First-principles data

NbI<sub>2</sub>Cl<sub>2</sub> (Immm) by r²SCAN+rVV10 => unit cell volume (Z = 4) 608.8 Å³